crystal  space group  theory  result
C₃Ge₂PbSi₃Sn₃  Cm  r²SCAN  volume of the conventional unit cell (24 atoms) 478.0 Å³
C21H15FO2  P21  r2SCAN+rVV10  volume of the conventional unit cell (Z = 2) 737.9 Å³
LaO₂Sr  P4/nmm  r²SCAN  volume of the conventional unit cell (Z = 2) 136.7 Å³
Ba₄O₁₅PbSn₅  P4/mmm  PET-OMat-S+D3(BJ) (machine-learned potential)  volume of the conventional unit cell 357.5 Å³; number of atoms in the cell 25